Ti2PdAl8 [P4/mmm]
functional: EAM (force field)
remark: doubtful: it relaxed to a cell whose proportions differ from the given one's by over 8%
unit cell volume (11 atoms): 193.2 Å³

NbLi [Pm-3m, No. 221]
functional: r2SCAN meta-GGA
unit cell volume (2 atoms): 30.46 Å³

H4SnNBr3 [R3, No. 146]
functional: GAM
unit cell volume (hexagonal axes, Z = 3): 660.2 Å³

Au2Pd3Sn2 [C2/m, No. 12]
functional: DFT (PBEsol)
unit cell volume (Z = 2): 239.1 Å³

L12 ScGa3 [Pm-3m]
functional: r²SCAN+rVV10
unit cell volume: 66.83 Å³
number of atoms in the cell: 4

Ti4WBi2 [I4/mcm, No. 140]
functional: r2SCAN meta-GGA
unit cell volume: 589.7 Å³
number of formula units Z: 4

Cu4AlGa3O8 [P1]
functional: DFT (PBEsol)
unit cell volume: 183.6 Å³
number of formula units Z: 1

C7Cl5N [Pc, No. 7]
functional: HSE06+D3
unit cell volume: 512.0 Å³
number of formula units Z: 2

Ti2GeSi3 [C2, No. 5]
functional: r2SCAN meta-GGA
unit cell volume (12 atoms): 173.2 Å³

hcp Zn
functional: RPBE
unit cell volume (2 atoms): 31.53 Å³

MgY2Pd3 [P4/mmm, No. 123]
functional: r²SCAN+SOC
unit cell volume (6 atoms): 117.8 Å³
volume per atom: 19.63 Å³

Cd4Se2STe [Pm]
functional: HISS
unit cell volume: 232.4 Å³
number of formula units Z: 1

Ga3AlNAs3 [Pm, No. 6]
functional: r2SCAN meta-GGA
unit cell volume: 153.4 Å³
number of atoms in the cell: 8

Li2PdIn [F-43m, No. 216]
functional: DFT (PBEsol)
unit cell volume: 251.2 Å³
number of atoms in the cell: 16
volume per atom: 15.70 Å³

Ga4BAs5 [R3m, No. 160]
functional: GFN1-xTB (tight binding)
unit cell volume (hexagonal axes): 653.7 Å³
number of atoms in the cell: 30

L12 LaPd3 [Pm-3m, No. 221]
functional: r2SCAN meta-GGA
unit cell volume: 74.13 Å³
number of formula units Z: 1
volume per atom: 18.53 Å³

GdRu6As4 [P-6m2]
functional: r2SCAN meta-GGA
unit cell volume: 169.1 Å³
number of formula units Z: 1

GaN [P-6m2, No. 187]
functional: rev-vdW-DF2
unit cell volume: 54.72 Å³
number of formula units Z: 2
volume per atom: 13.68 Å³

Al6As5Sb [Cm, No. 8]
functional: DFT (PBEsol)
unit cell volume (Z = 2): 573.7 Å³

Zr4PdPt3Ge4 [P-43m]
functional: OFR2
unit cell volume (Z = 1): 230.5 Å³

Mn3Co4Ge [P4/mmm, No. 123]
functional: r2SCAN meta-GGA
unit cell volume: 92.74 Å³
number of formula units Z: 1

Cs2SnI6 [Fm-3m, No. 225]
functional: PET-MAD-S 1.6+D3(BJ) (machine-learned potential)
unit cell volume: 1549 Å³
number of formula units Z: 4

Ca2Zn3Si [R-3m, No. 166]
functional: r2SCAN meta-GGA
unit cell volume (hexagonal axes, Z = 3): 342.5 Å³
volume per atom: 19.03 Å³

Mn2FePdNi2 [P4mm, No. 99]
functional: r2SCAN meta-GGA
unit cell volume (6 atoms): 77.12 Å³